Calculated properties

## CH3CsN2O (P212121), hole-type charge carriers
r²SCAN+SOC results
remark: The holes are so heavy that they may hop rather than move in bands, which the calculation assumes
Seebeck coefficient at 900 K (doping 1e+18 per cm³): 824 μV/K
Seebeck coefficient at 900 K (doping 1e+19 per cm³): 626 μV/K
Seebeck coefficient at 900 K (doping 1e+20 per cm³): 427 μV/K
Seebeck coefficient at 900 K (doping 1e+21 per cm³): 228 μV/K

## Ir4ScLa (F-43m)
r²SCAN results
states at the Fermi level: 0.47 per eV per atom

## Ga2RhBa (Cmcm)
r²SCAN results
states at the Fermi level per eV per atom of its element (Ba 5d): 0.40
states at the Fermi level per eV per atom of its element (Rh 4d): 0.49
states at the Fermi level per eV per atom of its element (Ga 4s): 0.049
states at the Fermi level per eV per atom of its element (Ga 4p): 0.45

## Ga6Zn2Ba (P4/mmm)
r²SCAN results
electrons per atom (filled shells, Ba 5p): 5.9
band centre from the Fermi level (filled shells, Ba 5p): -13.71 eV
electrons per atom (filled shells, Zn 3d): 10
band centre from the Fermi level (filled shells, Zn 3d): -7.62 eV
electrons per atom (filled shells, Ga 4s): 1.3
band centre from the Fermi level (filled shells, Ga 4s): -5.58 eV

## Mn2Sc2GeSiC (001) (Cm), Si termination above Sc
r²SCAN results
work function: 4.42 eV

## Si2CN4 (100) (Aea2) deposited on Ca4Bi2O (001) (I4/mmm)
r²SCAN+rVV10 with HSE06 band edges results
valence offset (film less substrate): -2.85 eV
conduction offset (film less substrate): 2.00 eV

## AlGa4Sb5 (R3m), at 300 K
r²SCAN+rVV10 results
lattice thermal conductivity within one 100 nm grain (a): 10 W/(m K)
lattice thermal conductivity within one 100 nm grain (b): 10 W/(m K)
lattice thermal conductivity within one 100 nm grain (c): 6.1 W/(m K)

## C12H15N3O (P-1)
r²SCAN+rVV10 shifted to the HSE06 gap results
refractive index at long wavelengths: 1.73
electronic permittivity: 2.98
refractive index at 589 nm: 1.76
birefringence at long wavelengths: 0.094
birefringence at 589 nm: 0.098
Abbe number: 28

## Lu2O3 (lutetium oxide) (R-3c)
r²SCAN results
net magnetic moment: 0.00 μB/atom

## Hf2FeSi2 (P4/mbm)
r²SCAN results
volume: 15.8 Å³/atom

## ZrCrPd14 (P4/mmm)
r²SCAN results
largest spin moment within a sphere: 3.34 μB

## PaPuVO6 (P-31c)
HSE06 results
theoretical least direct gap: 1.41 eV

## AlSb (F-43m), C on Sb's site
r²SCAN+rVV10 with HSE06 band edges results
transition level above valence band (0/-1): 0.06 eV
transition level below conduction band (0/-1): 1.71 eV

## BeMgSi2P4 (I-4)
r²SCAN+SOC results
undoped carriers of each sign (900 K): 6.6e+15 per cm³

## RbLi2ScBr6 (R-3)
r²SCAN+rVV10 shifted to the HSE06 gap results
refractive index at long wavelengths: 1.74
electronic permittivity: 3.02
refractive index at 589 nm: 1.78
birefringence at long wavelengths: 0.015
birefringence at 589 nm: 0.019
Abbe number: 27

## Sn4Pd9La2 (P-3m1)
r²SCAN results
states at Fermi level with spin-orbit coupling: 0.51 per eV per atom

## Sn7Sc3 (Cmmm)
r²SCAN results
nearest neighbours (Sn–Sn): 2.94 Å
nearest neighbours (Sc–Sn): 3.04 Å

## Cd2SeS (P3m1)
r²SCAN+rVV10 results
shear modulus: 15 GPa
Young's modulus: 41 GPa

## Ge2MnSe4 (R-3m), at 1 GPa
LDA results
density of states within about 0.2 eV of the Fermi level: 0.466 states/eV per atom
spin polarisation near the Fermi level: 29.92 %
largest spin moment on one atom: 3.468 μB

## NaBaPdF6 (C2)
r²SCAN shifted to the HSE06 gap results
refractive index at 589 nm (at 31° from a): 1.55
refractive index at 589 nm (at 32° from c): 1.57
refractive index at 589 nm (along b): 1.58

## C4H10N8O8 (P21/c)
r²SCAN+rVV10 shifted to the HSE06 gap results
refractive index at 589 nm (along a): 1.63
refractive index at 589 nm (along b): 1.78
refractive index at 589 nm (perpendicular to the ab plane): 1.87

## Ni5GeO10B2 (Pmc21)
r²SCAN+U results
formation energy: -1.73 eV/atom

## In2Ga2NSb3 (Cm), at 3 GPa
PET-MAD-S 1.6 (machine-learned potential) results
lowest optical phonon at the zone centre (negative if imaginary): 37.46 cm⁻¹

## CsRu(SO4)2 (R-3)
r²SCAN results
energy above hull: 0.0 meV/atom
cohesive energy: 4.47 eV/atom
density: 3.92 g/cm³